Computed values

MgK2Br3F [Immm, orthorhombic] | r²SCAN+rVV10 | average electron effective mass: 0.36 m₀
RbNpAs2O8 [R-3, rhombohedral] | r2SCAN | average electron effective mass: 8.20 m₀
GaSc2F9 [P-3m1, trigonal], -3.6% uniaxial strain along [0001] | HSE06 (remark: doubtful: differences from other cells or methods may come from unequal k-meshes, smearings or other settings) | average electron effective mass: 3.52 m₀
Ge2SnClF7 [Cm, monoclinic] | vdW-DF-cx | average electron effective mass: 1.17 m₀
SrP2TeO8 [P21/c] | r2SCAN | average electron effective mass: 3.00 m₀
Sr2GdOsO6 [C2/m] | r2SCAN | average electron effective mass: 0.80 m₀
Be2YCsCl8 [R-3, rhombohedral] | r²SCAN+rVV10 | average electron effective mass: 3.80 m₀
AlAgMg2Te4 [I-42m, tetragonal], -0.5% biaxial strain in the (100) plane | vdW-DF-cx | average electron effective mass: 0.15 m₀